First-principles data

| Crystal | Symmetry | Theory | Bulk modulus K [GPa] |
|---|---|---|---|
| orthorhombic NdPd₂Ge | Pnma | DFT-r2SCAN | 117 |
| triclinic C₁₁H₆AgNO₄ | P1̄ | r²SCAN+rVV10 | 22 |